First-principles data

La3ThN4 (space group P4/mmm), (001) surface by PBE → E<sub>surf</sub> 0.7 J/m²
tetragonal AgNdSb<sub>2</sub> (space group P4/nmm) by r2SCAN+rVV10 → crystal density 8.11 g/cm³, E<sub>compound</sub> − E<sub>competing</sub> phases -68 meV/atom, density of states at the Fermi energy 0.21 per eV per atom
cubic antiperovskite K<sub>3</sub>BrO by HSE06@PBE → calculated E<sub>g</sub> (direct) 2.417 eV
BaPtSc2O5 (space group P4/mbm) by HSE06 → calculated smallest direct gap 3.97 eV
cubic ZnSe (space group Fm-3m) by PBE+D3(BJ) (remark: doubtful: it includes the strain energy of another functional's geometry) → energy difference ΔE with respect to the zincblende phase 236.0 meV/atom
Tl4TeO5 (space group P-1) by r2SCAN+rVV10 → formation energy from the elements -1.0 eV per atom
Zn<sub>2</sub>PI, sheet, two layers, parallel, I over I by PBE+D3(BJ) → binding energy per unit area between the two layers 0.322 J/m²
GaN: GaN with 1 C, 1 Mg and 1 H added, and 1 Ga and 2 N removed, structure ab5ad5 by r2SCAN → relative energy (starting structure = 0) -1.89 eV
LaB3O6 (space group C2/c) by r2SCAN+rVV10 → calculated smallest direct gap 5.55 eV
cubic ZnO (space group F-43m) by HSE06 → calculated electronic band gap 2.2 eV [experiment: band gap 3.27 eV (zinc blende)]
orthorhombic W<sub>2</sub>O<sub>5</sub>Cl<sub>2</sub> (space group Fmm2), gap: HSE06 by the Bethe-Salpeter equation (on r2SCAN's bands) → E<sub>b</sub>^BSE (lowest singlet exciton) 0.658 eV, energy of the first bright exciton relative to the lowest singlet exciton 248 meV, total oscillator strength f<sub>tot</sub> of the first bright exciton 0.14 per nm³, energy of the lowest singlet exciton relative to the lowest triplet 273.9 meV
monoclinic LaPTe (space group P2<sub>1</sub>/m) by r2SCAN → crystal density 5.75 g/cm³, E<sub>compound</sub> − E<sub>competing</sub> phases 27 meV/atom, cohesive energy E<sub>c</sub> 4.65 eV per atom
zabuyelite (Li2CO3) (space group C2/c) by DD-r2SCANH → minimum direct energy gap less the fundamental gap with the dielectric-dependent hybrid DD-r²SCANH 0.14 eV
InGeTe2 (space group R-3m) by the RPA on formation and cohesion (on PBEsol's orbitals) → cohesive energy in the random-phase approximation 2.73 eV per atom, ACFDT-RPA formation energy -0.15 eV per atom
tetragonal Ga<sub>8</sub>Fe<sub>2</sub>Lu (space group I4/mmm) by r2SCAN → largest site-resolved magnetic moment 2.59 μ_B, μ<sub>0M</sub> 0.00 T, unsigned degree of spin polarisation at E<sub>F</sub> 0.0 %, min(E<sub>non</sub>-FM) − E<sub>FM</sub> -43.6 meV per magnetic atom
rhombohedral Ru<sub>4</sub>GeSi<sub>3</sub> (space group R3), neutral Ru vacancy (next to 2 Ge, 6 Ru and 5 Si), 32-atom cell, from the pure elements by rev-vdW-DF2 (remark: doubtful: it includes the strain energy of another functional's geometry) → E<sub>form</sub> 1.0 eV